Calculated properties

[r²SCAN] KAgPtF6 (space group P312): unit-cell edge length a = 6.010 Å, c = 5.024 Å, volumetric mass density = 4.819 g cm⁻³, average nearest-neighbor distance ⟨dNN⟩ = 2.087 Å, shortest K–neighbor distance in the first coordination shell = 2.652 Å, largest K–ligand distance in the first coordination shell = 2.652 Å
[r2SCAN+rVV10] C2/m Lu2Si2O7(110) on Fm-3m Ar(111): interface separation energy = 0.125 J/m², shortest interatomic distance across the interface = 3.08 Å, interface dipole = 0.213 eV
[GFN1-xTB (tight binding)] 8H-SiC, +3% axial strain along [0001] at fixed cross-section: elastic strain energy = 13.53 meV per atom, uniaxial stress (tension positive) = 12.50 GPa
[r²SCAN] YZrPd6 (space group P4/mmm, no. 123) (remark: metallic, and in good metals electrons carry most of the heat): bulk/shear modulus ratio = 2.12, vl = 5.02 km/s, shear wave velocity = 2.70 km/s, Debye sound velocity vD = 3.01 km/s, ΘD = 352 K, κ_min = 0.89 W/(m K)